Computed values

Compound, Space group, System, Functional, E_surf [J m-2]
LaCo3Ga4, P4/mmm, (112) surface, r2SCAN meta-GGA, 1.27
magnesium metaborate (MgB2O4), "C2/c, no. 15", (100)-oriented surface, r2SCAN meta-GGA, 0.51